orthorhombic ZrSCl [Pmmn] by GGA-PBEsol => formation energy -1.80 eV/atom
orthorhombic U2BC2 [Cmcm] by r²SCAN => formation energy -0.40 eV/atom
trigonal Rh5GdH3 [P31m] by r²SCAN => formation energy -0.27 eV/atom
rhombohedral Au3Cs3SbAs [R3m] by r2SCAN+rVV10 => formation energy -0.57 eV/atom
orthorhombic Si2SeS3 [P222_1] by vdW-DF-cx => formation energy -0.59 eV/atom
orthorhombic Fe2BrF5 [Amm2] by r2SCAN+U => formation energy -2.27 eV/atom
rhombohedral Pt7Ca3B2 [R-3m] by GGA-PBE => formation energy -0.84 eV/atom
K3VS4 [I-43m] by r2SCAN+rVV10 => formation energy -1.34 eV/atom